First-principles data

Bi2ScO4I (space group P4/mmm); DFT (r2SCAN); unit cell volume 140.2 Å³; number of formula units Z 1
Al4P3Sb (space group Amm2); DFT (r2SCAN); unit cell volume 360.6 Å³; number of formula units Z 2
VCr3C4 (vanadium chromium carbide) (space group #47); DFT (PBE); unit cell volume 69.13 Å³; number of atoms in the cell 8
CsBiF6 (space group R-3); MACE-MPA-0 (machine-learned potential); unit cell volume (hexagonal axes) 510.8 Å³; number of formula units Z 3; volume per atom 21.28 Å³
AlPb2NbO6 (aluminum lead niobium oxide) (space group #25); SevenNet-0+D3(BJ) (machine-learned potential); unit cell volume 125.6 Å³; number of atoms in the cell 10
CoPt2Pd intermetallic (space group #123); DFT (PBEsol); unit cell volume 55.38 Å³; number of formula units Z 1
Au3CuSn4 intermetallic (space group #10); PET-MAD-S 1.6 (machine-learned potential); unit cell volume 175.2 Å³; number of atoms in the cell 8; volume per atom 21.90 Å³
Ni4AgSb (nickel silver antimonide) (space group #12); DFT-LDA; unit cell volume 150.6 Å³; number of atoms in the cell 12; volume per atom 12.55 Å³
ScNbMoGa intermetallic (space group #35); DFT (PBEsol) (remark: doubtful: it relaxed to a cell whose proportions differ from the given one's by over 8%); unit cell volume (Z = 2) 136.6 Å³
GdWO4Cl (space group C2/m); r2SCAN+U; unit cell volume (28 atoms) 502.3 Å³
CoAl (cobalt aluminide) (space group #164); MACE-MPA-0 (machine-learned potential); unit cell volume (6 atoms) 79.06 Å³
DyLaO5S2Ti2 (space group #107); DFT (r2SCAN); unit cell volume 340.8 Å³; number of atoms in the cell 22; volume per atom 15.49 Å³
FrYSe2 (francium yttrium selenide) (space group #166); r2SCAN+rVV10; unit cell volume (hexagonal axes) 393.2 Å³; number of formula units Z 3
half-Heusler IrNbSn; rSCAN; unit cell volume (12 atoms) 237.7 Å³
Co4PtCu intermetallic (space group #174); EAM (force field); unit cell volume 69.07 Å³; number of formula units Z 1
Sc2InAlN4 (space group R-3m); PET-OMAD-S (machine-learned potential); unit cell volume (hexagonal axes) 259.0 Å³; number of formula units Z 3
AsKTe2 (space group #127); DFT (r2SCAN); unit cell volume 268.2 Å³; number of formula units Z 2
CaCu5-type Cu5Y (space group #191); AM05; unit cell volume (6 atoms) 85.07 Å³
Mg2AgGaTe4 (magnesium silver gallium telluride) (space group #121); PET-OMAD-S (machine-learned potential); unit cell volume (16 atoms) 506.5 Å³
CeCo3B2 (cerium cobalt boride) (space group #191); DFT (PBEsol); unit cell volume 63.91 Å³; number of atoms in the cell 6; volume per atom 10.65 Å³
K2CaZnAs2 (space group Ibam); r2SCAN+rVV10; unit cell volume 672.2 Å³; number of formula units Z 4; volume per atom 28.01 Å³
InAlN2 (indium aluminum nitride) (space group #166); PET-OMat-S (machine-learned potential); unit cell volume (hexagonal axes) 128.3 Å³; number of formula units Z 3
TiMoC2 (space group R-3m); DFT (PBE); unit cell volume (hexagonal axes) 122.6 Å³; number of atoms in the cell 12; volume per atom 10.22 Å³
Mg4La2NdAg4 (space group Immm); DFT (PBEsol); unit cell volume (Z = 2) 529.8 Å³